First-principles data

Calculations on cubic Li$_{3}$PtIn$_{3}$Sb$_{4}$ (P$\bar{4}$3m) with a learned potential, on a structure that the potential relaxed and DFT didn't yield a V$_{MLIP}$ (MLIP-relaxed geometry, not DFT-relaxed) of 25.03 Å3/atom, a formation energy from a machine-learning potential on its own relaxed structure without DFT relaxation of -0.281 eV/atom and a machine-learned force field energy above the hull of competing phases (MLFF-optimised geometry, not optimised by DFT) of 204 meV/atom. With r²SCAN+rVV10, we obtain for cubic Sc$_{3}$SbTe$_{3}$ (I4$_{1}$32) (at 600 K) a heat-carrier mean free path (median) of 21 nm, a median v$_{g}$ of heat-carrying phonons of 1.9 km/s and a median phonon lifetime (heat-carrying modes) of 13 ps.